Calculations on Ag2CdSiTe3Se (Cm) with r2SCAN+rVV10 yield a unit-cell volume (16 atoms) of 470.7 Å³.
With r2SCAN meta-GGA, we obtain for MgHfZr2N4 (P2/m) a unit-cell volume (8 atoms) of 92.64 Å³.
With rMS-RPBEl, we obtain for W2Ti2CuAl3 (P4mm) a unit-cell volume of 122.0 Å³ and a number of formula units Z of 1.
Calculations on AlGa3P2As2 (R3m) with GFN1-xTB (tight binding) yield a unit-cell volume (hexagonal axes) of 544.2 Å³ and a number of formula units Z of 3.
With r2SCAN meta-GGA, we obtain for Na2CoO3 (Cmc21) a unit-cell volume of 335.3 Å³ and a number of formula units Z of 4.
Calculations on CuPd2In3 (P-3m1) with SevenNet-0 (machine-learned potential) yield a unit-cell volume of 107.1 Å³ and a number of atoms in the cell of 6.
With MACE-MPA-0 (machine-learned potential), we obtain for VNi3Si4 (Pm) a unit-cell volume of 100.2 Å³ and a number of atoms in the cell of 8.
Calculations on CdSiF6 (R-3) with DFT (PBEsol) yield a unit-cell volume (hexagonal axes) of 302.2 Å³, a number of atoms in the cell of 24 and a volume per atom of 12.59 Å³.
Calculations on Na2ZnSi2O6 (Fdd2) with r2SCAN meta-GGA yield a unit-cell volume of 1125 Å³ and a number of formula units Z of 8.
With r2SCAN+U, we obtain for Ca3ScAlSi3O12 (Ia-3) a unit-cell volume (160 atoms) of 1747 Å³.
With r2SCAN meta-GGA, we obtain for MgPt5 (Cmmm) a unit-cell volume (12 atoms) of 182.4 Å³.
With DFT (PBE), we obtain for SnSi3Ge4 (Pmm2) a unit-cell volume of 190.2 Å³ and a number of formula units Z of 1.
With BEEF-vdW, we obtain for CaLaFe2C2 (Imma) a unit-cell volume (Z = 4) of 399.2 Å³ and a volume per atom of 16.64 Å³.
Calculations on BPTeSe3 (P1) with r2SCAN+rVV10 yield a unit-cell volume (6 atoms) of 166.1 Å³.
With HSE06 hybrid DFT, we obtain for SrAgF4 (I4/mcm) a unit-cell volume of 377.2 Å³, a number of atoms in the cell of 24 and a volume per atom of 15.72 Å³.
With r2SCAN meta-GGA, we obtain for Ba2Ag2Pb (Immm) a unit-cell volume (Z = 2) of 320.0 Å³.
Calculations on CoAl2 (Fm-3m) with SevenNet-l3i5 (machine-learned potential) yield a unit-cell volume of 177.3 Å³ and a number of atoms in the cell of 12.
With MACE-MPA-0 (machine-learned potential), we obtain for FeH3 (Pm-3m) a unit-cell volume (Z = 1) of 18.07 Å³.
Calculations on Cd3Hg3Se2Te4 (P3m1) with Stillinger-Weber (force field) yield a unit-cell volume of 381.3 Å³ and a number of atoms in the cell of 12.
Calculations on Hf2GaC (R3m) with r2SCAN+SOC yield a unit-cell volume (hexagonal axes, 12 atoms) of 194.6 Å³.
Calculations on Na2HI (P4/nmm) with r2SCAN meta-GGA yield a unit-cell volume of 188.3 Å³ and a number of formula units Z of 2.
Calculations on Ga4P3As (R3m) with GFN1-xTB (tight binding) yield a unit-cell volume (hexagonal axes, 24 atoms) of 548.0 Å³.
Calculations on CsHgI3 (P21/c) with r2SCAN+rVV10 yield a unit-cell volume of 880.4 Å³ and a number of atoms in the cell of 20.
With r2SCAN meta-GGA, we obtain for SrMg5Zn3 (Cmcm) a unit-cell volume (Z = 4) of 840.6 Å³.